Simulation summary

Compound, Symmetry, Method, Double refraction at 589 nm (if that is longer than the direct-gap wavelength), n at 589 nm (for ħω < direct Eg)
SnWO4, No. 13, "r²SCAN+U with independent particles and r²SCAN+U's gap, at 589 nm", 0.326, 2.46